Computed values

We ran HSE06+D3 on HfGeO$_3$ in R-3 and found that its volume of the unit cell (hexagonal axes, Z = 6) is 453.3 Å³.
We ran r2SCAN on Y$_2$Se$_3$ in C2/c and found that its volume of the unit cell is 578.8 Å³, its number of formula units Z is 4 and its volume per atom is 28.94 Å³.